First-principles data

[DFT-r2SCAN] Na₃Ce₂PuS₆ in C2/m: formation energy = -2.04 eV per atom
[DFT-r2SCAN] Sc₂Ni₆Ga in C2/m: quadrupole coupling size (Ga) = 31.5 MHz, highest NQR line (Ga) = 15.8 MHz